Crystal & Symmetry & Theory & Result \\
\hline
tetragonal PdPm$_2$RaO$_5$ & P4/mbm & r2SCAN shifted to the HSE06 gap & n$_{⊥c}$ (λ = 589 nm) 2.20; n (E ∥ c, λ = 589 nm) 2.28 \\
Li2HgNiF6 & P21/c & r2SCAN+U shifted to the HSE06 gap & index of refraction at 589 nm for light polarized 19° from the c-axis 1.59; refractive index at 589 nm for light polarized at 14° to a 1.62; refractive index n along [010] at λ = 589 nm 1.63 \\
monoclinic ULiCl$_6$ & C2 & r2SCAN+rVV10 shifted to the HSE06 gap & refractive index at 589 nm for light polarized at 6° to a 1.86; refractive index n along [010] at λ = 589 nm 1.88; principal refractive index at 589 nm (axis nearly normal to the ab plane) 1.89 \\
Tl2BiAuBr6 & P1 & r2SCAN+rVV10 shifted to the HSE06 gap & index of refraction at 51° to the b-axis for a wavelength of 589 nm 2.31; index of refraction at 589 nm for light polarized 22° from the c-axis 2.36; refractive index at 589 nm for light polarized almost perpendicular to the bc plane 2.45 \\
monoclinic ScYBrCl$_2$ & C2/m & r2SCAN+rVV10 shifted to the HSE06 gap & refractive index n along [010] at λ = 589 nm 2.63; refractive index at 589 nm for light polarized at 19° to a 1.94; index of refraction at 589 nm for light polarized 14° from the c-axis 2.31 \\
hexagonal MnCo$_3$O$_8$ & P6$_3$mc & r2SCAN+U shifted to the HSE06 gap & n$_{⊥c}$ (λ = 589 nm) 3.30; n (E ∥ c, λ = 589 nm) 3.12 \\
hexagonal Ga$_2$SrP$_2$ & P6$_3$/mmc & r2SCAN shifted to the HSE06 gap & n$_{⊥c}$ (λ = 589 nm) 3.61; n (E ∥ c, λ = 589 nm) 3.89 \\
BaCrSn2F8 & P-1 & r2SCAN+U+rVV10 shifted to the HSE06 gap & index of refraction at 589 nm for light polarized 33° from the c-axis 1.80; index of refraction at 55° to the b-axis for a wavelength of 589 nm 1.84; index of refraction at 36° to the b-axis for a wavelength of 589 nm 1.89 \\
monoclinic SrNaPS$_4$ & P2$_1$/m & r2SCAN+rVV10 shifted to the HSE06 gap & index of refraction at 589 nm for light polarized 44° from the c-axis 2.12; refractive index n along [010] at λ = 589 nm 2.14; refractive index at 589 nm for light polarized at 29° to a 2.17 \\
HfTe5 & Cm & r2SCAN+rVV10 shifted to the HSE06 gap & refractive index for 589 nm light polarised parallel to the a-axis 3.84; refractive index n along [010] at λ = 589 nm 3.62; index of refraction at 589 nm for light polarized perpendicular to the ab-plane 3.78 \\
CuScSnS3 & Cmc21 & r2SCAN shifted to the HSE06 gap & refractive index for 589 nm light polarised parallel to the a-axis 3.48; refractive index n along [010] at λ = 589 nm 3.46; n (E ∥ c, λ = 589 nm) 3.52 \\
orthorhombic sodium monouranate & Cmmm & r2SCAN shifted to the HSE06 gap & refractive index for 589 nm light polarised parallel to the a-axis 1.66; refractive index n along [010] at λ = 589 nm 1.84; n (E ∥ c, λ = 589 nm) 1.94 \\